DFT results

HSE06 hybrid DFT gives Pt4GeS5 (R-3m) a DOS within ~0.2 eV of E_F of 0.400 states/eV per atom.
HISS predicts that the (100) facet of Ag₅Pd₂La₄ (P2/m) (7.4 Å thick layer) has a DOS within ~0.2 eV of E_F of 0.515 states/eV per atom.